crystal, space group, case, method, result
Nb₂RhPt, "P4/mmm, no. 123", -, r²SCAN, unscreened plasma energy of free electrons 7.13 eV; lowest plasmon 13.08 eV; plasmonic quality −ε1/ε2 at 633 nm 0.10; sunlight absorbed by an opaque piece 35 %; daylight through a 10 nm film 14 %; width of hyperbolic range 0.00 eV
VCl2, C2/m, +4.5% shear strain between [010] and [001], HISS, largest spin moment on one atom 2.634 μB
PN₂H (phospham), "P2₁2₁2₁, no. 19", -, HSE06, volume 9.8 Å³ per atom
Yb₂Ge, "Pnma, no. 62", -, r²SCAN, bulk over shear modulus 1.92; longitudinal sound speed 2.84 km/s; transverse sound speed 1.57 km/s; mean sound speed 1.75 km/s; Debye temperature 177 K; minimum lattice thermal conductivity 0.38 W/(m K)